Computed values

crystal, symmetry, method, result
Ca9In3O2, C2/m, r²SCAN, conventional cell volume 721.0 Å³; number of atoms in the cell 28
Ba2Bi4Sn3, "P-1, #2", r2SCAN+rVV10, conventional cell volume (Z = 1) 318.1 Å³
SiTaZr, "I4/mmm, #139", HSEsol, conventional cell volume 212.6 Å³; number of atoms in the cell 12
CaY2HfSe6, R-3m, r²SCAN, "conventional cell volume (hexagonal axes, Z = 3) 850.2 Å³"
N2OSi2, "Cmc21, #36", GGA-PBE, conventional cell volume (Z = 4) 243.7 Å³
chalcopyrite-type P2SiZn, -, MACE-MPA-0 (machine-learned potential), conventional cell volume 313.4 Å³; number of atoms in the cell 16
chalcopyrite AgGaS2, "I-42d, #122", optB88-vdW, conventional cell volume 361.0 Å³; number of atoms in the cell 16
In2Ni8P, "P4/mmm, #123", r²SCAN, conventional cell volume (Z = 1) 135.4 Å³; volume per atom 12.31 Å³
HfNbO6Pb2, "P4/mmm, #123", GGA-PBE, conventional cell volume (10 atoms) 139.8 Å³; volume per atom 13.98 Å³
Br3GeRb, "Pna21, #33", r2SCAN+rVV10, conventional cell volume 677.4 Å³; number of formula units Z 4; volume per atom 33.87 Å³
LaCdPO, R-3m, r²SCAN, conventional cell volume (hexagonal axes) 490.1 Å³; number of formula units Z 6; volume per atom 20.42 Å³
Al2Cu9Li5Si4, "P3m1, #156", r²SCAN, conventional cell volume 254.2 Å³; number of atoms in the cell 20
Cu3Li, "I4/mmm, #139", r²SCAN, conventional cell volume 92.48 Å³; number of formula units Z 2
Ag4Ni, C2/m, EAM (force field), conventional cell volume 161.3 Å³; number of formula units Z 2
B6LiSi, "Cmce, #64", r²SCAN, conventional cell volume 563.8 Å³; number of formula units Z 8; volume per atom 8.810 Å³
NiPd3Si4, "P21/m, #11", r²SCAN, conventional cell volume 225.4 Å³; number of formula units Z 2; volume per atom 14.09 Å³
luberoite (Pt5Se4), -, BEEF-vdW, conventional cell volume 355.0 Å³; number of atoms in the cell 18
C10H7I2NO3S, "P-1, #2", HSE06+D3, conventional cell volume (Z = 2) 653.9 Å³
Cu2LuO4, "I41/a, #88", r²SCAN, conventional cell volume 293.8 Å³; number of formula units Z 4; volume per atom 10.49 Å³
Al2MnRu, "P4/mmm, #123", r²SCAN, conventional cell volume (Z = 1) 53.60 Å³
Cu2Zn, "P-3m1, #164", r²SCAN, conventional cell volume (Z = 1) 36.45 Å³; volume per atom 12.15 Å³
PdRh, "I41/amd, #141", TM, conventional cell volume (8 atoms) 113.5 Å³; volume per atom 14.19 Å³
PbRh5, "Cmmm, #65", PET-OMat-S (machine-learned potential), conventional cell volume 186.4 Å³; number of formula units Z 2
AlGaSSe, "P3m1, #156", HSE06+D3, conventional cell volume (4 atoms) 94.45 Å³; volume per atom 23.61 Å³
LiMnWCl6, P312, r2SCAN+U, conventional cell volume 212.9 Å³; number of atoms in the cell 9
BiIn2P, "P-4m2, #115", PET-OMat-S (machine-learned potential), conventional cell volume 131.5 Å³; number of formula units Z 1
Na3Ni2O6Sb, "C2/m, #12", r2SCAN+U, conventional cell volume (24 atoms) 259.7 Å³
FeN2Si, "Pna21, #33", r²SCAN, conventional cell volume 165.4 Å³; number of formula units Z 4
rock-salt InSb, -, GGA-PBE, conventional cell volume (Z = 4) 232.4 Å³; volume per atom 29.05 Å³
La2Co3IrAs4, P-4m2, r²SCAN, conventional cell volume (10 atoms) 171.5 Å³
GeO6SiSn, "P2, #3", SevenNet-0 (machine-learned potential), conventional cell volume (Z = 1) 158.4 Å³
In4IrPdY2, "Amm2, #38", r²SCAN, conventional cell volume (Z = 2) 350.4 Å³